1. tetragonal InMoO in P-421m: r2SCAN unit-cell volume (72 atoms) 1261 Å³
2. rhombohedral Na3MnRh3O8 in R-3m: r2SCAN+U unit-cell volume (hexagonal axes) 506.2 Å³, number of atoms in the cell 45